DFT results

1. amorphous Al45La32Hf23 oxide: r2SCAN+rVV10 (remark: a learned potential made the glass) mean Born charge (Al) 2.75 e, mean Born charge (Hf) 4.58 e, mean Born charge (La) 4.05 e, mean Born charge (O) -2.22 e
2. iridium ditelluride(100) (space group C2/m), terminated by Te over Ir: r2SCAN tensile surface stress averaged over directions 1.3 N/m
3. ScZr4N (space group C2/c): r2SCAN field gradient Vzz (Sc) 2.28 ×10²¹ V/m², field gradient's asymmetry (Sc) 0.02, quadrupole coupling size (Sc) 12.1 MHz, highest NQR line (Sc) 2.59 MHz, field gradient Vzz (N) -0.57 ×10²¹ V/m², field gradient's asymmetry (N) 0.46
4. Y₆Ge₃Se₂S (space group C2/m): PBEsol formation energy -1.49 eV/atom
5. VCrRuSi (space group F4̄3m): r2SCAN plasma frequency 3.42 eV, rms Fermi velocity 3.65 ×10⁵ m/s, resistivity times mean free path 16.4 ×10⁻¹⁶ Ω m², spin polarisation of current -100 %
6. Mn₂TiS₄ (space group Cm): r2SCAN rms displacement along one axis at 0 K (Mn) 0.051 Å, rms displacement along one axis at 0 K (Ti) 0.050 Å, rms displacement along one axis at 0 K (S) 0.051 Å
7. barium tantalum oxynitride (space group P4/mmm), p-type conduction: HSE06 + spin-orbit coupling highest power factor over relaxation time (with a coefficient of at least 100 microvolt per K, 300 K) 20 ×10¹⁰ W/(m K² s)
8. M'-lutetium tantalate, Pr-on-Lu substitution (PrLu), at the allowed chemical potentials that minimize its formation energy: r2SCAN with HSE06 band edges formation energy with Fermi level at valence band top (charge 0) 0.27 eV